Simulation summary

Calculations on Ba2BiInS5 [Cmc21] (at 300 K) with r2SCAN+rVV10 yield a 100 × F_cubic/F_harmonic at classical thermal displacements of 21, a percentage contribution of four-phonon processes to the scattering of heat-carrying phonons of 8 and a wave-like tunneling share of κL in percent of 9.
Calculations on GaScBa2S5 [Cmc2_1] (evaluated at temperature T = 600 K) with r2SCAN+rVV10 yield a 100 × F_cubic/F_harmonic at classical thermal displacements of 27, a percentage contribution of four-phonon processes to the scattering of heat-carrying phonons of 12 and a wave-like tunneling share of κL in percent of 14.